compound; symmetry; theory; electron Fröhlich coupling constant; binding energy of the electron polaron [meV]; polaron mass for electrons [m0]; hole Fröhlich parameter αh; h⁺ polaron binding energy [meV]; polaron effective mass mp* (holes) [m0]
Sc2Se2S; #12; r²SCAN; 1.54; 62; 1.5; 1.00; 40; 0.55